DFT results

## Br3ClI2Rb2Zr in Fmm2, #42
r²SCAN+rVV10+SOC results
hole mass (harmonic mean over directions): 0.838 m_e

## As2BiLa4 in Cmcm, #63
r²SCAN+rVV10 results
electrons per atom (filled shells, La 5d): 2.1
electrons per atom (filled shells, La 4f): 0.1
band centre from the Fermi level (filled shells, La 4f): -1.97 eV
electrons per atom (filled shells, Bi 6s): 1.6
band centre from the Fermi level (filled shells, Bi 6s): -10.82 eV
electrons per atom (filled shells, Bi 6p): 3.7

## CuV2 in P21/m, #11
r2SCAN meta-GGA results
elastic constant (C46): 10.0 GPa

## Co2Ge2Sr in I4/mmm, #139, Va(Ge)^{×}, Ge-rich regime
r2SCAN meta-GGA results
defect formation energy: 2.93 eV

## Nb6NiSn in Pm-3, #200
r2SCAN meta-GGA results
net moment: 0.27 μB/atom

## ordered Ga0.75Al0.25P0.375As0.625 in Pm, #6, P(As)^{×} (site 2 of 5), relative to the pure elements, supercell of 32 atoms
MACE-MPA-0 (machine-learned potential) results
defect formation energy: -0.19 eV

## I6O18Rb2Zr in R-3, #148, evaluated at temperature T = 600 K
r2SCAN meta-GGA results
lattice thermal conductivity within one 100 nm grain (a): 0.81 W/(m K)
lattice thermal conductivity within one 100 nm grain (b): 0.81 W/(m K)
lattice thermal conductivity within one 100 nm grain (c): 0.79 W/(m K)

## Ba2Sb3Zn2 in C2/m, #12
r²SCAN+rVV10 results
elastic constant (C11): 77.6 GPa
elastic constant (C12): 21.3 GPa
elastic constant (C13): 23.2 GPa
elastic constant (C22): 77.6 GPa
elastic constant (C23): 31.4 GPa
elastic constant (C33): 69.1 GPa

## cubic BaSnO3(100)/cubic CaO(100) stack
r²SCAN+rVV10 with HSE06 band edges results
valence offset (film less substrate): -0.67 eV
conduction offset (film less substrate): -3.40 eV

## Sn3SrZn4 in P4/mmm, #123
r2SCAN meta-GGA results
energy of formation: -0.19 eV/atom

## CuAlTeS in Cc, holes
r²SCAN + SOC results
Seebeck coefficient at 300 K (doping 1e+18 per cm³): 449 μV/K
Seebeck coefficient at 300 K (doping 1e+19 per cm³): 258 μV/K
Seebeck coefficient at 300 K (doping 1e+20 per cm³): 107 μV/K
Seebeck coefficient at 300 K (doping 1e+21 per cm³): 70 μV/K

## ordered In0.75Al0.25P0.75Sb0.25 in R3m, #160
PET-OMAD-S (machine-learned potential) results
shear modulus (Hill average): 27.65 GPa
Young's modulus (Hill average): 72.00 GPa
elastic constant C11: 102.0 GPa
elastic constant C12: 40.20 GPa
elastic constant C13: 37.34 GPa
elastic constant C33: 111.7 GPa